Calculated properties

1. AlRu4Ge3 (#229): LDA cell volume 209.0 Å³, number of formula units Z 2
2. BeTh3Si3H2 (#189): r2SCAN cell volume (9 atoms) 175.7 Å³